{"formula": "Sr2C3", "sg": "C2/m", "xc": "the learned potential PET-MAD, at its own relaxed structure and not DFT's", "volume in a learned potential, at its own relaxed structure [Å³ per atom]": 17.23, "formation energy in a learned potential, at its own relaxed structures [eV per atom]": -0.174, "energy above rivals in a learned potential, at its own relaxed structures [meV per atom]": 11}
{"formula": "monoclinic NbCuAu4As2", "sg": "C2/m", "xc": "the learned potential PET-MAD, at its own relaxed structure and not DFT's", "volume in a learned potential, at its own relaxed structure [Å³ per atom]": 17.69, "formation energy in a learned potential, at its own relaxed structures [eV per atom]": -0.146, "energy above rivals in a learned potential, at its own relaxed structures [meV per atom]": 96}